Task: estimate the r2SCAN+rVV10 result for C10H8BrN in P21/c.
Answer: unit cell volume (80 atoms) 807.2 Å³

Q: What does r2SCAN meta-GGA give for TlSbO3 in P-31c?
A: The unit cell volume is 365.8 Å³ and the number of formula units Z is 4.

Task: estimate the HSE06+D3 result for Al2S2Se in C2/m.
Answer: unit cell volume 429.0 Å³ and number of formula units Z 4

Q: What does BEEF-vdW give for ordered Ta0.5Nb0.5N in Amm2?
A: The unit cell volume (24 atoms) is 258.9 Å³ and the volume per atom is 10.79 Å³.

Q: What does GGA-PBEsol give for W2Mo in Fmmm?
A: The unit cell volume is 186.6 Å³ and the number of formula units Z is 4.

Task: estimate the r2SCAN+rVV10 result for Ba2H2B2O5(OH)2 in C2.
Answer: unit cell volume (Z = 2) 303.0 Å³ and volume per atom 10.10 Å³

Task: estimate the r2SCAN+D3(BJ) result for rutile GeO2 in P42/mnm.
Answer: unit cell volume (Z = 2) 55.44 Å³ and volume per atom 9.239 Å³

Q: What does PET-MAD-S 1.6 (machine-learned potential) give for Mg2Zn4Se4STe in P1?
A: The unit cell volume is 291.4 Å³, the number of atoms in the cell is 12 and the volume per atom is 24.28 Å³.

Task: estimate the MACE-MPA-0 (machine-learned potential) result for CdZn4SeTe4 in Imm2.
Answer: unit cell volume (20 atoms) 595.2 Å³ and volume per atom 29.76 Å³

Q: What does r2SCAN+rVV10 give for Ge7SiO16 in Cmmm?
A: The unit cell volume (48 atoms) is 434.4 Å³.

Task: estimate the r2SCAN meta-GGA result for CuAlW2N4 in Pnnm.
Answer: unit cell volume (16 atoms) 150.7 Å³

Q: What does r2SCAN meta-GGA give for Cs2GeI6 in Fm-3m?
A: The unit cell volume (Z = 4) is 1578 Å³.

Q: What does r2SCAN meta-GGA give for ZrFeRhGa in F-43m?
A: The unit cell volume is 233.0 Å³ and the number of formula units Z is 4.

Task: estimate the GGA-PBEsol result for Ga2Al3P2Bi3 in R3m.
Answer: unit cell volume (hexagonal axes, 30 atoms) 803.2 Å³

Q: What does PET-OMAD-S (machine-learned potential) give for NbTi5C6 in P-3m1?
A: The unit cell volume (12 atoms) is 120.9 Å³ and the volume per atom is 10.07 Å³.

Task: estimate the HSE06 hybrid DFT result for Sc2TaC2 in C2/c.
Answer: unit cell volume 289.3 Å³ and number of atoms in the cell 20